DFT results

SevenNet-l3i5 (machine-learned potential) gives Ag2Co6CuIrAl6 (I4mm, tetragonal) (remark: doubtful: it relaxed to a cell whose proportions differ from the given one's by over 8%) a highest Γ-point phonon frequency of the simulation cell of 370.0 1/cm and an alloy formation enthalpy from the P4mm parent compounds AgCo3CuAl3 and AgCo3IrAl3 of 3.869 meV/atom.
PET-OMat-S (machine-learned potential) gives Cu2SiTe2S (Cm) a highest Γ-point phonon frequency of the simulation cell of 337.2 1/cm and an alloy formation enthalpy from the Imm2 parent compounds Cu2SiS3 and Cu2SiTe3 of 61.97 meV/atom.